DFT results

When CuGaGe2P4 (space group Pc) is calculated with DFT (r2SCAN), the net moment is 0.00 μB per atom. When Cu3BrCl2 (space group Cmc21) is calculated with r²SCAN+rVV10, the net moment is 0.00 μB per atom. We ran optB86b-vdW on PBr5 (space group P63/mmc) and found that its net moment is 0.00 μB per atom. We ran rev-vdW-DF2 on Cs3Cl2 (space group R-3m) and found that its net moment is 0.00 μB per atom. When HfSe (space group P63/mmc) is calculated with DFT-PBE, the net moment is 0.00 μB per atom. We ran DFT (r2SCAN) on ZnICl (space group Pna21) and found that its net moment is 0.00 μB per atom. When HfBi (space group Cmcm) is calculated with DFT (r2SCAN), the net moment is 0.00 μB per atom. When LaTh2GaAs2 (space group Imm2) is calculated with DFT (r2SCAN), the net moment is 0.00 μB per atom.